compound & space group & functional & formation energy per atom [eV atom⁻¹] \\
\hline
Nb4InB2As & No. 187 & r2SCAN & -0.63 \\